## a-Zr-Y-O (cation ratio Zr:Y = 93:7)
r²SCAN+rVV10 results
remark: a learned potential made the glass
ε∞: 4.74
static dielectric constant: 25.0

## amorphous Zn78Sn22 oxide
r²SCAN+rVV10 results
remark: a learned potential made the glass
ε∞: 4.35
static dielectric constant: 14.7

## a-HZO (Zr:Hf = 83:17)
r²SCAN+rVV10 results
remark: a learned potential made the glass
ε∞: 4.59
static dielectric constant: 21.7

## amorphous Hf45Y28Al27 oxide
r²SCAN+rVV10 results
remark: a learned potential made the glass
ε∞: 3.83
static dielectric constant: 16.8

## a-Si-Ge-Al-O (cation ratio Si:Ge:Al = 54:27:19)
r²SCAN+rVV10 results
remark: a learned potential made the glass; the cells have voids
ε∞: 2.33
static dielectric constant: 4.83

## a-Sn-In-W-O (cation ratio Sn:In:W = 55:39:6)
r²SCAN+rVV10 results
remark: a learned potential made the glass
ε∞: 4.28
static dielectric constant: 15.3

## amorphous Zr50Bi40Nb10 oxide
r²SCAN+rVV10 results
remark: a learned potential made the glass
ε∞: 5.02
static dielectric constant: 26.8

## a-Hf-Mg-O (cation ratio Hf:Mg = 88:12)
r²SCAN+rVV10 results
remark: a learned potential made the glass
ε∞: 4.23
static dielectric constant: 19.1

## a-Hf-Al-Si-O (cation ratio Hf:Al:Si = 65:27:8)
r²SCAN+rVV10 results
remark: a learned potential made the glass
ε∞: 3.84
static dielectric constant: 15.0

## amorphous As39S40Se21
r²SCAN+rVV10 results
remark: a learned potential made the glass
ε∞: 6.83
static dielectric constant: 9.53

## a-Si-Na-P-B-O (cation ratio Si:Na:P:B = 52:20:16:12)
r²SCAN+rVV10 results
remark: a learned potential made the glass
ε∞: 2.19
static dielectric constant: 4.94

## a-Si₂₀Al₁₈.₅O₄₉.₂N₁₂.₃
r²SCAN+rVV10 results
remark: a learned potential made the glass
ε∞: 2.78
static dielectric constant: 6.73

## a-Si-P-K-O (cation ratio Si:P:K = 55:30:15)
r²SCAN+rVV10 results
remark: a learned potential made the glass; the cells have voids
ε∞: 2.17
static dielectric constant: 4.81

## a-Se-As-Ge (31 at.% As and 13 at.% Ge, balance Se)
r²SCAN+rVV10 results
remark: a learned potential made the glass
ε∞: 7.55
static dielectric constant: 10.5

## amorphous Ge32S38Te30
r²SCAN+rVV10 results
remark: a learned potential made the glass
ε∞: 8.48
static dielectric constant: 13.9

## amorphous Si74B26 oxide
r²SCAN+rVV10 results
remark: a learned potential made the glass; the cells have voids
ε∞: 2.17
static dielectric constant: 3.80

## a-Al-Hf-O (cation ratio Al:Hf = 59:41)
r²SCAN+rVV10 results
remark: a learned potential made the glass
ε∞: 3.56
static dielectric constant: 13.6

## a-(Si₀.₅Te₀.₅)O₂
r²SCAN+rVV10 results
remark: a learned potential made the glass
ε∞: 3.33
static dielectric constant: 11.8

## a-SiN₁.₀₈₃ (2.982 g/cc)
r²SCAN+rVV10 results
remark: a learned potential made the glass
ε∞: 5.49
static dielectric constant: 10.2

## a-Si-K-Na-O (cation ratio Si:K:Na = 54:30:16)
r²SCAN+rVV10 results
remark: a learned potential made the glass; the cells have voids
ε∞: 2.27
static dielectric constant: 6.80

## a-In-Sn-Al-O (cation ratio In:Sn:Al = 85:8:7)
r²SCAN+rVV10 results
remark: a learned potential made the glass
ε∞: 4.40
static dielectric constant: 15.9

## amorphous As37S39Se24
r²SCAN+rVV10 results
remark: a learned potential made the glass
ε∞: 6.62
static dielectric constant: 8.99

## amorphous Y81Al19 oxide
r²SCAN+rVV10 results
remark: a learned potential made the glass
ε∞: 3.73
static dielectric constant: 16.9

## a-Ta-Hf-O (cation ratio Ta:Hf = 71:29)
r²SCAN+rVV10 results
remark: a learned potential made the glass
ε∞: 4.31
static dielectric constant: 20.2